Computed values

Co-Rh-Ir compound Co2RhIr [I-4m2, tetragonal] by r2SCAN → (V_xx − V_yy)/V_zz at the Rh site 0.00
Cr-Ni-Pt compound CrNi5Pt6 [Immm, orthorhombic] by r2SCAN → (V_xx − V_yy)/V_zz at the Cr site 0.09
barium iridium gallium silicide (BaIr2GaSi) [P4/nmm, tetragonal] by r2SCAN → (V_xx − V_yy)/V_zz at the Ba site 0.00, V_zz(Ga) -0.14 ×10²¹ V/m², (V_xx − V_yy)/V_zz at the Ga site 0.00
Cs3Co(NO2)6 [Fm-3, cubic] by r2SCAN+U → (V_xx − V_yy)/V_zz at the O site 0.62, absolute value of eQV_zz/h at the oxygen nucleus 12.8 MHz, maximum oxygen nuclear quadrupole resonance (NQR) frequency 3.62 MHz
erbium iridium germanide (Er4Ir7Ge6) [Im-3m, cubic] by r2SCAN → (V_xx − V_yy)/V_zz at the Ge site 0.00
Ru2TiAl [P4/mmm] by r2SCAN → (V_xx − V_yy)/V_zz at the Al site 0.00, absolute value of eQV_zz/h at the aluminum nucleus 2.76 MHz, maximum aluminum nuclear quadrupole resonance (NQR) frequency 0.827 MHz
K3TaPo4 [I-43m, cubic] by r2SCAN+rVV10 → (V_xx − V_yy)/V_zz at the Po site 0.00
BaLa2Ir [R-3m] by r2SCAN → (V_xx − V_yy)/V_zz at the Ba site 0.00, V_zz(La) 3.79 ×10²¹ V/m², (V_xx − V_yy)/V_zz at the La site 0.00
W-Mn-Ir compound WMnIr2 [P4/mmm, tetragonal] by r2SCAN → (V_xx − V_yy)/V_zz at the W site 0.00, V_zz(Mn) 2.33 ×10²¹ V/m², (V_xx − V_yy)/V_zz at the Mn site 0.00, absolute value of eQV_zz/h at the manganese nucleus 18.6 MHz, maximum manganese nuclear quadrupole resonance (NQR) frequency 5.57 MHz
Sr2Pt6SiB [R-3m, rhombohedral] by r2SCAN → (V_xx − V_yy)/V_zz at the B site 0.00
La-Co-Rh compound La6Co2Rh [P-31m, trigonal] by r2SCAN+rVV10 → (V_xx − V_yy)/V_zz at the Rh site 0.00
Ir-Hf-In compound Ir2HfIn [I4/mmm, tetragonal] by r2SCAN → (V_xx − V_yy)/V_zz at the Hf site 0.00, V_zz(In) 1.19 ×10²¹ V/m², (V_xx − V_yy)/V_zz at the In site 0.00